Calculated properties

DFT-r2SCAN run on dysprosium chromate in I4₁/amd, (101) surface plane, terminated by Dy over O finished: direction-averaged surface stress (tensile positive) = -0.6 N/m
DFT-r2SCAN run on Ga₄Zn₃RhLa₂ in P4̄m2 finished: bulk modulus B0 = 88 GPa
r2SCAN+U run on CoSr₂O₄ in Cmce finished: electron DOS mass mde = 6.1 m0, effective density of states in the conduction band at 300 K = 3.8e+20 cm⁻³, energy offset of the next same-spin conduction band = 0.16 eV, energy of the opposite-spin conduction band minimum above the CBM = 0.22 eV, hole effective mass = 1.2 m0, hole DOS effective mass = 2.5 m0
DFT-r2SCAN run on K3Ti(O2)2F3 in Cmcm finished: EFG Vzz (Ti) = 6.75 ×10²¹ V/m², asymmetry parameter of the electric field gradient at Ti = 0.15, absolute value of the nuclear quadrupole coupling constant of titanium = 40.3 MHz, highest NQR transition frequency for Ti = 8.62 MHz
DFT-r2SCAN run on Ta₄AgS₈ in P6₃/mmc finished: intensity reflection coefficient at 450 nm = 29 %, intensity reflection coefficient at 550 nm = 25 %, intensity reflection coefficient at 633 nm = 23 %, intensity reflection coefficient at 650 nm = 22 %
r2SCAN+U run on CrSr₂O₄Cl in Pbcm finished: bulk modulus B0 = 54 GPa
r2SCAN+D3(BJ) run on PCl3 in P63, at 1 GPa finished: softest optical mode frequency at q = 0 (negative if unstable) = 59.65 1/cm
r2SCAN+rVV10 run on AgSbBr₄ in C2/c finished: average QTAIM charge of Ag = 0.53 e, average QTAIM charge of Sb = 1.40 e, average QTAIM charge of Br = -0.48 e
DFT-HSE06 run on SnBa₄S₅ in I4 finished: optical permittivity ε_opt = 5.13, refractive index n = 2.27, birefringence Δn = 0.052, reflectance R (hν < Eg) = 0.150, electronic polarisability = 43.3 Å³ per formula unit
DFT-r2SCAN run on Pt₆Ni₂Nb in C2/m finished: computed E_gap = 0.0 eV
DFT-r2SCAN run on In₄Pd₂Ba in Pnma finished: occupation n_5p per In atom = 2.1, mean energy of the filled indium 5p states measured from the Fermi level = -2.87 eV
r2SCAN+rVV10 run on KTmCl4 in C2/c finished: occupation n_3p per K atom = 6.0, band center ε_3p − E_VBM of occupied K states = -11.03 eV, occupation n_5d per Tm atom = 1.7, occupation n_3p per Cl atom = 5.5, band center ε_3p − E_VBM of occupied Cl states = -1.13 eV
DFT-r2SCAN run on KGd(CO3)2 in C2/c finished: elastic stiffness C46 = 4.7 GPa
DFT-r2SCAN run on WYN₃ in C2/c finished: computed E_gap = 2.7 eV
DFT-r2SCAN run on AlScLa₂O₆ in I4/m, (100) surface plane finished: surface ionisation energy = 6.1 eV
DFT-r2SCAN run on Zn₂Au₂Rh in Cmmm finished: interband ε2 at 0.5 eV = 41, interband ε2 at 0.75 eV = 38, interband ε2 at 1 eV = 40, interband ε2 at 1.25 eV = 30, interband ε2 at 1.5 eV = 27, interband ε2 at 2 eV = 14